According to the study of a defect (r2SCAN, against HSE06's band edges, with one trapped carrier's self-interaction removed), a tantalum dopant on a scandium site in ScGaO<sub>3</sub> (P6<sub>3</sub>cm, No. 185) has a defect formation energy at mid-gap under the most favorable growth conditions of -1.36 eV.

According to DFT-r2SCAN, CdThMo3O12 (P63/m) has a rigidity modulus of 29.1 GPa, an E of 69.3 GPa, a negative ratio of transverse to axial strain of 0.19, a theoretical density of 5.14 g cm⁻³, a bulk modulus B of 34.2 GPa and a universal anisotropy of 0.41.

At the r2SCAN+rVV10 level, VFeF6 (R-3) shows a largest local magnetic moment (spin contribution) of 4.096 Bohr magnetons.

At the DFT-r2SCAN level, KV<sub>5</sub>S<sub>8</sub> (Cm, No. 8) shows a per-axis rms displacement of K atoms from equilibrium at 0 K of 0.068 Å, a per-axis rms displacement of V atoms from equilibrium at 0 K of 0.044 Å and a per-axis rms displacement of S atoms from equilibrium at 0 K of 0.048 Å.

At the DFT-r2SCAN level, SrFeAuP (P4/nmm) (remark: metallic, and in good metals electrons carry most of the heat) shows a bulk modulus divided by modulus of rigidity of 2.06, a compressional wave velocity of 3.92 km/s, a transverse sound velocity of 2.13 km/s, a Debye sound velocity v<sub>D</sub> of 2.38 km/s, a T<sub>Debye</sub> of 258 K and a theoretical minimum κ<sub>L</sub> of 0.61 W m-1 K-1.

According to r2SCAN+U, MnSnSbO<sub>6</sub> (C2/c, No. 15) has a θ<sub>CW</sub> of 57 K.

According to r2SCAN+U, Sr<sub>2</sub>FePtO<sub>6</sub> (P2<sub>1</sub>/c, No. 14) has a Sr 4d contribution to N(E<sub>F</sub>) in states per eV per Sr atom of 0.049, a Fe 3d contribution to N(E<sub>F</sub>) in states per eV per Fe atom of 0.042, a Pt 5d contribution to N(E<sub>F</sub>) in states per eV per Pt atom of 1.09 and an O 2p contribution to N(E<sub>F</sub>) in states per eV per O atom of 0.32.

According to DFT (LDA), IrCu<sub>5</sub> (R32, No. 155) (-2.25% (10-10) biaxial strain) has a density of states N(E) averaged over approximately E<sub>F</sub> ± 0.2 eV of 0.454 states/eV per atom.

At the r2SCAN+rVV10 level, Ga2TeSeS (Cc) (at 300 K) shows a frequency at which the normalised accumulated lattice thermal conductivity reaches 50% of 28 cm-1 and a frequency at which the normalised accumulated lattice thermal conductivity reaches 90% of 79 cm-1.

According to DFT-r2SCAN, Ca<sub>2</sub>CuAuN (P4/mmm, No. 123) has a density of states at the Fermi energy including spin-orbit interaction of 0.38 per eV per atom.

At the r2SCAN+rVV10 level, neutral oxygen at an interstitial site in Cs<sub>2</sub>Pd<sub>2</sub>CoS<sub>4</sub> (Fmmm, No. 69) (vs. pure elements, 36 atoms/cell) (remark: doubtful: it includes the strain energy of another functional's geometry) shows a ΔE<sub>f</sub> of -1.37 eV.

According to DFT-r2SCAN, the (010) facet of baddeleyite-type scandium oxyfluoride (5.1 Å slab) has a surface energy σ of 2.20 J/m2.

At the DFT-r2SCAN level, CaMgAuGa (Cmc2<sub>1</sub>, No. 36) shows a density of states at the Fermi energy including spin-orbit interaction of 0.39 per eV per atom.

At the DFT (LDA) level, In<sub>7</sub>As<sub>4</sub>Sb<sub>3</sub> (R3, No. 146) shows a volume per atom of 30.3 Å³/atom.

According to r2SCAN+SOC, MnRuRhAl (F-43m) has a MAE density of 1.73 MJ/m³ and a magneto-crystalline anisotropy energy E<sub>MCA</sub> of 0.58 meV per magnetic atom.

According to DFT-r2SCAN, CaPd6Ag5 (Immm) has a ΔH<sub>f</sub> of -0.20 eV/atom.